DFT results

Q: What does DFT (r2SCAN) give for amorphous SiO2/HfO2 with an oxide layer of 75% V and 25% Al (remark: a learned potential made the glass)?
A: The added thickness is 3.25 Å and the energy per cation from its crystalline oxide is -0.051 eV.